First-principles data

MoO3(100) deposited on Ba2CaWO6(110) by r²SCAN+rVV10 with HSE06 band edges → valence band lineup (MoO3 measured from Ba2CaWO6) -1.47 eV, conduction band lineup (MoO3 measured from Ba2CaWO6) -2.52 eV
LiCoO2(0001) deposited on SrGeTeO6(0001) by r²SCAN+rVV10 with HSE06 band edges → valence band lineup (LiCoO2 measured from SrGeTeO6) 2.58 eV, conduction band lineup (LiCoO2 measured from SrGeTeO6) 1.59 eV
La2Si2O7(011) deposited on CaZnF4(001) by r²SCAN+rVV10 with HSE06 band edges → valence band lineup (La2Si2O7 measured from CaZnF4) 2.36 eV, conduction band lineup (La2Si2O7 measured from CaZnF4) 1.48 eV
MgCl2(0001) deposited on KHgF3(100), coincidence cell 2 by r²SCAN+rVV10 with HSE06 band edges → valence band lineup (MgCl2 measured from KHgF3) -2.82 eV, conduction band lineup (MgCl2 measured from KHgF3) 2.01 eV
AlGaN2(010) [wurtzite (10-10)] deposited on hexagonal BN(0001) by r²SCAN+rVV10 with HSE06 band edges → valence band lineup (AlGaN2 measured from BN) 0.02 eV, conduction band lineup (AlGaN2 measured from BN) -1.11 eV
SrZn2As2(0001) deposited on hexagonal ZnS(0001)A [4H polytype] by r²SCAN+rVV10 with HSE06 band edges → valence band lineup (SrZn2As2 measured from ZnS) 1.58 eV, conduction band lineup (SrZn2As2 measured from ZnS) -0.771 eV
InSb(110) deposited on Sm2O2Se(01-11) by r²SCAN+rVV10 with HSE06 band edges (remark: 4f levels left out) → valence band lineup (InSb measured from Sm2O2Se) 1.36 eV, conduction band lineup (InSb measured from Sm2O2Se) -1.52 eV
I-42d AgGaTe2(110) on Imma Zn2SnO4(010) [spinel (110)] by r²SCAN+rVV10 with HSE06 band edges → valence band lineup (AgGaTe2 measured from Zn2SnO4) 2.16 eV, conduction band lineup (AgGaTe2 measured from Zn2SnO4) 0.402 eV
I-42d MgGeAs2(100) on I-42d MgGeP2(100), fit 3 by HSE06 (remark: not checked against measurements) → valence band lineup (MgGeAs2 measured from MgGeP2) 0.48 eV, conduction band lineup (MgGeAs2 measured from MgGeP2) -0.07 eV
YCuO2(10-10) deposited on InN(10-10) by r²SCAN+rVV10 with HSE06 band edges → valence band lineup (YCuO2 measured from InN) 0.35 eV, conduction band lineup (YCuO2 measured from InN) 3.59 eV
P4/nmm LaOCl(001) on I4/mmm Dy2O2Te(103) by r²SCAN+rVV10 with HSE06 band edges (remark: 4f levels left out) → valence band lineup (LaOCl measured from Dy2O2Te) -3.03 eV, conduction band lineup (LaOCl measured from Dy2O2Te) 0.905 eV
SnO2(101) deposited on Sb2Te3(0001) by r²SCAN+rVV10 with HSE06 band edges → valence band lineup (SnO2 measured from Sb2Te3) -2.81 eV, conduction band lineup (SnO2 measured from Sb2Te3) -0.172 eV